With r²SCAN+U, we obtain for Sr4CoFeO8 (Cmmm) an effective valence band density of states (300 K) of 7.2e+18 cm⁻³, a separation of the two highest valence bands in the VBM spin channel of 0.32 eV and a depth of the opposite-spin valence-band top below the VBM of 0.66 eV.

With r²SCAN, we obtain for LaSnO (P4/nmm) a bulk modulus of 67 GPa.